First-principles data

According to PBEsol, C$_3$Mo$_4$NTi$_4$ in I4mm has a lowest ω$_{opt}$(Γ) (< 0 if imaginary) of 137.7 1/cm.

At the r2SCAN level, Ba$_3$O$_9$Ru$_2$ in R$\bar{3}$c shows a Ru atomic magnetic moment μ(Ru) of 0.94 Bohr magnetons.

At the r²SCAN+rVV10 level, cubic CdSe(110) covered by tetragonal MoO$_2$(100) shows a minimum interfacial distance of 2.19 Å and an interfacial dipole of -0.190 eV.

At the r²SCAN+rVV10 level, La$_4$Se$_8$SrY$_3$ in R$\bar{3}$m shows a Re ε$_r$ at 633 nm wavelength of -1.6 and an imaginary part of the relative permittivity at 633 nm of 3.1.

According to r2SCAN, H$_8$KN$_4$Y in C2/c has an EFG tensor eigenvalue V$_{zz}$ for K of 2.08 ×10²¹ V/m², an electric field gradient asymmetry η at the potassium nucleus of 0.59, a magnitude of C$_Q$(K) of 3.04 MHz, a K NQR frequency ν$_{NQR}$ (highest line) of 1.60 MHz, an EFG tensor eigenvalue V$_{zz}$ for Y of -2.79 ×10²¹ V/m² and an electric field gradient asymmetry η at the yttrium nucleus of 0.81.

According to r²SCAN+rVV10, B1 LiF(100) covered by cubic GaAs(100) has a work per unit area to separate the interface into two free surfaces of 0.342 J m⁻², a minimum interfacial distance of 2.27 Å and an interfacial dipole of 1.33 eV.

At the r2SCAN level, Ba$_2$BiO$_4$ in C2 (remark: without LO-TO splitting) shows a highest Γ-point phonon frequency of 552 1/cm.

According to PBEsol, MnRu$_2$Ta in P4/mmm has a computed bandgap energy of 0.00 eV.

At the r2SCAN level, Pd$_6$Y$_5$ in Cmmm shows a reflectivity (450 nm) of 49 %, a reflectivity (550 nm) of 46 %, a reflectivity (633 nm) of 52 % and a reflectivity (650 nm) of 52 %.

According to r2SCAN, D022 Al$_3$Hf in I4/mmm has a density of 6.33 g/cm3, an energy above the lowest-energy combination of other phases of 14 meV per atom, an atomization energy per atom of 4.71 eV/atom and a density of states at the Fermi energy of 0.29 per eV per atom.

At the PBEsol level, Al$_2$LiNaO$_4$ in R$\bar{3}$m (1 + 1 superlattice) shows an effective mass of electrons of 0.49 m₀.

According to r²SCAN shifted to the HSE06 gap, GaInO$_6$Zn$_3$ in R3m has a long-wavelength refractive index of 1.92, an ε$_{inf}$ of 3.69, an index of refraction at 589 nm of 1.98, a birefringence Δn at long wavelengths of 0.003, a Δn at 589 nm of 0.005 and a reciprocal dispersive power of 17.

At the HSE06 + spin-orbit coupling level, holes in the valence band of GaReSi in P4/nmm shows a Seebeck coefficient S at room temperature and doping concentration 1e+18 cm⁻³ of 430 uV/K, a Seebeck coefficient S at room temperature and doping concentration 1e+19 cm⁻³ of 240 uV/K, a Seebeck coefficient S at room temperature and doping concentration 1e+20 cm⁻³ of 80 uV/K and a Seebeck coefficient S at room temperature and doping concentration 1e+21 cm⁻³ of 20 uV/K.

According to r2SCAN, LiRhS$_4$ in P2$_1$/c (at 300 K) has a lattice thermal conductivity along the a axis within a single 100 nm grain of 8.8 W/(m·K), a grain-interior phonon thermal conductivity parallel to b at 100 nm grain size of 9.0 W/(m·K) and an intragrain lattice thermal conductivity along c for a grain size of 100 nm of 9.3 W/(m·K).

According to r²SCAN with HSE06 band edges, a GdB$_2$/GaN(10$\bar{1}$0) stack (remark: this method failed its lab check; 4f levels left out) has a Φ$_{Bn}$ of 0.85 eV and a Φ$_{Bp}$ of 2.30 eV.

According to r²SCAN with HSE06 band edges, F on O's site in La2Ti2O7 in P21 (site 2a at 0.4 0.76 0.06) (remark: further charges may be stable) has a number of unpaired spins in charge state +1 of 0.00 and a number of unpaired spins in charge state 0 of 1.

According to r²SCAN+rVV10, amorphous Te$_{43}$Ge$_{31}$S$_{17}$Si$_9$ (remark: a learned potential made the glass; its conductivities tend to be high) has a Cahill-Pohl minimum thermal conductivity at room temperature of 0.29 W/(m·K), a high-temperature limit of the Cahill-Pohl minimum thermal conductivity of 0.30 W/(m·K), a longitudinal speed of sound of 2.50 km/s and a transverse acoustic velocity of 1.39 km/s.

According to r2SCAN, Cs$_4$F$_{12}$Hg$_3$K in Im$\bar{3}$m has a Bader volume averaged over Cs sites of 34.9 Å^3, a Bader volume averaged over K sites of 17.5 Å^3, a Bader volume averaged over Hg sites of 16.9 Å^3 and a Bader volume averaged over F sites of 15.9 Å^3.

At the r²SCAN+rVV10 level, Ba6BiSe4 in Cmcm shows a K/μ of 1.83, a v$_l$ of 3.30 km/s, a speed of sound (transverse waves) of 1.85 km/s, a v$_m$ of 2.06 km/s, a Debye temperature T$_D$ of 180 K and a minimum lattice thermal conductivity of 0.34 W/(m·K).

According to r2SCAN, IrNb$_5$Rh$_4$ in P4/mmm has a shortest Nb–Rh distance of 2.78 Å and a shortest Nb–Ir distance of 2.79 Å.

At the r2SCAN level, AsIr$_2$SiSr in I4mm shows a Sr 4d PDOS at E$_F$ (states/eV/Sr atom) of 0.31, an Ir 5d PDOS at E$_F$ (states/eV/Ir atom) of 0.26, a Si 3p PDOS at E$_F$ (states/eV/Si atom) of 0.13, an As 4s PDOS at E$_F$ (states/eV/As atom) of 0.018 and an As 4p PDOS at E$_F$ (states/eV/As atom) of 0.23.

According to HSE06, Br$_5$HNp in C2/c has a computed bandgap energy of 2.52 eV.

According to rev-vdW-DF2, Nb$_2$Te in P4/nmm has a total magnetic moment per atom of 0.00 μ_B/atom.

At the TM level, InIrMgZr in F$\bar{4}$3m (+1.5% uniaxial strain along [110]) shows a strain energy per atom of 1.868 meV per atom and a tension-positive uniaxial stress of 2.254 GPa.